Calculated properties

* P-4m2 Si3Ge(110) [diamond structure (100)] on I41/amd In2S3(001): r2SCAN+rVV10 shortest nearest-neighbour distance across the interface 2.16 Å, interface dipole barrier -0.406 eV